{"compound": "ScTaOs2", "space_group": "Fm-3m", "system": "gap: HSE06, wavelength: 365, period: 100, width: 30, height: 150", "method": "an index that was given by hand", "remark": "with an index that was given by hand", "wire-grid extinction ratio at 365 nm [dB]": 47.4, "wire-grid transmittance at 365 nm [%]": 59, "film's refractive index n at 365 nm": 4.06, "film's extinction coefficient k at 365 nm": 3.35}
{"compound": "ordered Hf0.8Ti0.2O", "space_group": "P31m", "method": "Meep, on r2SCAN+U with the gap of HSE06", "wire-grid extinction ratio at 365 nm [dB]": 30.3, "wire-grid transmittance at 365 nm [%]": 65}